- cubic Sr₂Ir₂O₇ (space group #227): r2SCAN meta-GGA ε″ (interband, 0.5 eV) 39, ε″ (interband, 0.75 eV) 33, ε″ (interband, 1 eV) 18, ε″ (interband, 1.25 eV) 6.2, ε″ (interband, 1.5 eV) 2.0, ε″ (interband, 2 eV) 0.78
- tetragonal Sr₃LaAg₄ (space group #123): r2SCAN meta-GGA ε″ (interband, 0.5 eV) 39, ε″ (interband, 0.75 eV) 31, ε″ (interband, 1 eV) 16, ε″ (interband, 1.25 eV) 10, ε″ (interband, 1.5 eV) 7.2, ε″ (interband, 2 eV) 7.7
- orthorhombic SmIr₂B₂ (space group #70): r2SCAN meta-GGA ε″ (interband, 0.5 eV) 48, ε″ (interband, 0.75 eV) 22, ε″ (interband, 1 eV) 15, ε″ (interband, 1.25 eV) 9.7, ε″ (interband, 1.5 eV) 9.8, ε″ (interband, 2 eV) 11
- orthorhombic Sc₃Au₄Ge₂Si₂ (space group #71): r2SCAN meta-GGA ε″ (interband, 0.5 eV) 40, ε″ (interband, 0.75 eV) 22, ε″ (interband, 1 eV) 21, ε″ (interband, 1.25 eV) 19, ε″ (interband, 1.5 eV) 21, ε″ (interband, 2 eV) 23
- rhombohedral Pd₃Au₃In (space group #166): r2SCAN meta-GGA ε″ (interband, 3 eV) 9.5, ε″ (interband, 5 eV) 5.4
- tetragonal TaNiPdPt (space group #119): r2SCAN meta-GGA ε″ (interband, 3 eV) 26, ε″ (interband, 5 eV) 9.9
- tetragonal ordered YAu₂In₀.₅Ga₁.₅ (space group #115): r2SCAN meta-GGA ε″ (interband, 3 eV) 12, ε″ (interband, 5 eV) 6.8
- tetragonal HfTe (space group #129): r2SCAN+rVV10 ε″ (interband, 3 eV) 13, ε″ (interband, 5 eV) 11
- TiMoSb4 (space group Cm): r2SCAN meta-GGA ε″ (interband, 0.5 eV) 24, ε″ (interband, 0.75 eV) 19, ε″ (interband, 1 eV) 19, ε″ (interband, 1.25 eV) 22, ε″ (interband, 1.5 eV) 24, ε″ (interband, 2 eV) 23
- cubic Ca₃Ni₄Si₄ (space group #217): r2SCAN meta-GGA ε″ (interband, 3 eV) 9.8, ε″ (interband, 5 eV) 8.0
- rhombohedral Ag₂BiSnSe₄ (space group #160): r2SCAN meta-GGA ε″ (interband, 0.5 eV) 19, ε″ (interband, 0.75 eV) 13, ε″ (interband, 1 eV) 7.7, ε″ (interband, 1.25 eV) 4.8, ε″ (interband, 1.5 eV) 9.0, ε″ (interband, 2 eV) 26
- cubic Cu₄AuBi (space group #216): r2SCAN meta-GGA ε″ (interband, 0.5 eV) 77, ε″ (interband, 0.75 eV) 101, ε″ (interband, 1 eV) 88, ε″ (interband, 1.25 eV) 32, ε″ (interband, 1.5 eV) 17, ε″ (interband, 2 eV) 17
- tetragonal SrMgGa₂Al (space group #119): r2SCAN meta-GGA ε″ (interband, 3 eV) 19, ε″ (interband, 5 eV) 4.7
- monoclinic Hf₃Ni₇Si₄ (space group #12): r2SCAN meta-GGA ε″ (interband, 0.5 eV) 73, ε″ (interband, 0.75 eV) 49, ε″ (interband, 1 eV) 30, ε″ (interband, 1.25 eV) 27, ε″ (interband, 1.5 eV) 24, ε″ (interband, 2 eV) 21
- orthorhombic Mg₂Pt₃Cu (space group #65): r2SCAN meta-GGA ε″ (interband, 3 eV) 11, ε″ (interband, 5 eV) 5.9
- trigonal Nb₁₀Ga₆C (space group #162): r2SCAN meta-GGA ε″ (interband, 0.5 eV) 59, ε″ (interband, 0.75 eV) 45, ε″ (interband, 1 eV) 34, ε″ (interband, 1.25 eV) 26, ε″ (interband, 1.5 eV) 26, ε″ (interband, 2 eV) 26